| Crystal | Symmetry | Method | Result |
|---|---|---|---|
| Ac$_{4}$AsS$_{3}$ | R$\bar{3}$m | DFT (r2SCAN) | cell volume (hexagonal axes) 710.9 Å³; number of formula units Z 3 |
| CsRbKTe3 | Amm2 | r2SCAN+rVV10 | cell volume 1125 Å³; number of formula units Z 4; volume per atom 46.86 Å³ |
| RaSr | Pm-3m | DFT (r2SCAN) | cell volume 129.2 Å³; number of formula units Z 1 |
| LaAgO$_{2}$ | P6$_{3}$/mmc | DFT (PBE) | cell volume 157.6 Å³; number of formula units Z 2 |
| Ge$_{5}$S$_{2}$Se$_{2}$Te | Cm | rev-vdW-DF2 | cell volume 477.9 Å³; number of formula units Z 2 |
| rock-salt tin arsenide | Fm$\bar{3}$m | DFT-LDA | cell volume 181.9 Å³; number of atoms in the cell 8 |
| silver iodate | P2$_{1}$2$_{1}$2$_{1}$ | DFT (r2SCAN) | cell volume 315.2 Å³; number of atoms in the cell 20; volume per atom 15.76 Å³ |
| TiWGa$_{6}$ | C2/m | DFT (PBE) | cell volume (16 atoms) 249.0 Å³ |
| Ti$_{3}$Br$_{5}$Cl | Cm | r2SCAN+D3(BJ) | cell volume 396.7 Å³; number of formula units Z 2 |
| Sr$_{2}$PdAl | R3m | DFT (PBEsol) | cell volume (hexagonal axes, Z = 3) 397.5 Å³ |
| ordered Cd$_{0.5}$Zn$_{0.5}$Se | P3m1 | BLYP | cell volume 110.5 Å³; number of atoms in the cell 4; volume per atom 27.64 Å³ |
| ZrTiNbN$_{3}$ | C2/c | DFT (PBEsol) | cell volume 253.4 Å³; number of formula units Z 4 |
| Ti6AgGe | P-6m2 | DFT (PBEsol) | cell volume (Z = 1) 127.9 Å³ |
| C17H12ClNO | P-1 | r2SCAN+rVV10 | cell volume 646.4 Å³; number of formula units Z 2 |
| InGa2SbN4 | P-42m | DFT-LDA | cell volume 111.0 Å³; number of atoms in the cell 8 |
| CaN$_{6}$ | Fddd | SG4 | cell volume 735.1 Å³; number of formula units Z 8 |
| TlAlS$_{2}$ | C2/c | DFT (r2SCAN) | cell volume 410.7 Å³; number of formula units Z 4; volume per atom 25.67 Å³ |
| Ca7Sn3O2 | Cmmm | DFT (r2SCAN) | cell volume (24 atoms) 563.8 Å³; volume per atom 23.49 Å³ |
| ZnSi$_{5}$P$_{4}$ | I4/m | DFT (PBEsol) | cell volume 304.4 Å³; number of atoms in the cell 20 |
| Sn$_{2}$Ge$_{5}$Pb | R3m | DFT-LDA | cell volume (hexagonal axes, Z = 3) 634.3 Å³; volume per atom 26.43 Å³ |
| TaNbSiTe$_{4}$ | P2$_{1}$/c | r2SCAN+rVV10 | cell volume 722.4 Å³; number of atoms in the cell 28 |
| Sc$_{2}$H$_{2}$FBr$_{3}$ | P3m1 | HSE06+D3 | cell volume 138.5 Å³; number of atoms in the cell 8; volume per atom 17.31 Å³ |
| HfSi$_{3}$O$_{8}$ | Fmm2 | SevenNet-l3i5 (machine-learned potential) | cell volume 994.0 Å³; number of atoms in the cell 48 |
| U$_{4}$ReOsAl$_{6}$ | P$\bar{3}$m1 | DFT (PBEsol) | cell volume 211.6 Å³; number of atoms in the cell 12 |